Computed values

At the r2SCAN level, Cu2ZrSb2O4Se2 (space group I4/mmm) (remark: has imaginary modes) shows a most negative vibrational frequency of the lattice of -137 cm⁻¹.

At the r2SCAN level, Tl3InF6 (space group Fm-3m) (remark: has imaginary modes) shows a most negative vibrational frequency of the lattice of -103 cm⁻¹ and a frequency of the highest phonon mode of 515 cm⁻¹.

At the r2SCAN+U level, K2NaVF6 (space group R-3m) (remark: has imaginary modes) shows a most negative vibrational frequency of the lattice of -40 cm⁻¹, a frequency of the highest phonon mode of 600 cm⁻¹ and a highest zone-center longitudinal optical phonon frequency of 600 cm⁻¹.

At the r2SCAN level, KNa3Al4Si4O16 (space group P6_3) (remark: has imaginary modes) shows a most negative vibrational frequency of the lattice of -51 cm⁻¹, a frequency of the highest phonon mode of 1138 cm⁻¹ and a highest zone-center longitudinal optical phonon frequency of 1138 cm⁻¹.

According to r2SCAN, Ba3Tm2O5Cl2 (space group I4/mmm) (remark: has imaginary modes) has a most negative vibrational frequency of the lattice of -57 cm⁻¹, a frequency of the highest phonon mode of 741 cm⁻¹ and a highest zone-center longitudinal optical phonon frequency of 741 cm⁻¹.

At the r2SCAN level, KSr(CO3)F (space group P-6m2) (remark: has imaginary modes) shows a most negative vibrational frequency of the lattice of -43 cm⁻¹, a frequency of the highest phonon mode of 1519 cm⁻¹ and a highest zone-center longitudinal optical phonon frequency of 1519 cm⁻¹.

At the r2SCAN level, BaPdO2 (space group Cmcm) (remark: has imaginary modes) shows a most negative vibrational frequency of the lattice of -55 cm⁻¹, a frequency of the highest phonon mode of 548 cm⁻¹ and a highest zone-center longitudinal optical phonon frequency of 545 cm⁻¹.

At the r2SCAN level, Sr2InTaO6 (space group I4/m) (remark: has imaginary modes) shows a most negative vibrational frequency of the lattice of -72 cm⁻¹ and a frequency of the highest phonon mode of 831 cm⁻¹.

According to r2SCAN+U, Ag2CuMnF8 (space group I-4m2) (remark: has imaginary modes) has a most negative vibrational frequency of the lattice of -101 cm⁻¹.

At the r2SCAN+rVV10 level, Cu3(SeO3)2Cl2 (space group C2/m) (remark: has imaginary modes) shows a most negative vibrational frequency of the lattice of -40 cm⁻¹ and a frequency of the highest phonon mode of 853 cm⁻¹.

According to r2SCAN, AgBi2S3F (space group P2_1/m) (remark: has imaginary modes) has a most negative vibrational frequency of the lattice of -17 cm⁻¹, a frequency of the highest phonon mode of 308 cm⁻¹ and a highest zone-center longitudinal optical phonon frequency of 308 cm⁻¹.

According to r2SCAN, CaYAgSe2S (space group Cmcm) (remark: has imaginary modes) has a most negative vibrational frequency of the lattice of -10 cm⁻¹, a frequency of the highest phonon mode of 296 cm⁻¹ and a highest zone-center longitudinal optical phonon frequency of 289 cm⁻¹.

According to r2SCAN+U, schafarzikite (FeSb2O4) (remark: has imaginary modes) has a most negative vibrational frequency of the lattice of -78 cm⁻¹ and a frequency of the highest phonon mode of 731 cm⁻¹.

According to r2SCAN, AgCu(BF4)2 (space group P-3m1) (remark: has imaginary modes) has a most negative vibrational frequency of the lattice of -42 cm⁻¹, a frequency of the highest phonon mode of 1156 cm⁻¹ and a highest zone-center longitudinal optical phonon frequency of 1156 cm⁻¹.

According to r2SCAN, Ba4BiSbO8 (space group Cmmm) (remark: has imaginary modes) has a most negative vibrational frequency of the lattice of -84 cm⁻¹ and a frequency of the highest phonon mode of 696 cm⁻¹.

According to r2SCAN+rVV10, PbSn3Te4 (space group Cmmm) (remark: has imaginary modes) has a most negative vibrational frequency of the lattice of -33 cm⁻¹.

According to r2SCAN+U, CrNbF6 (space group I4/mmm) (remark: has imaginary modes) has a most negative vibrational frequency of the lattice of -49 cm⁻¹, a frequency of the highest phonon mode of 673 cm⁻¹ and a highest zone-center longitudinal optical phonon frequency of 673 cm⁻¹.

According to r2SCAN+rVV10, BaCuSnSe3 (space group P2_1/m) (remark: has imaginary modes) has a most negative vibrational frequency of the lattice of -42 cm⁻¹ and a frequency of the highest phonon mode of 198 cm⁻¹.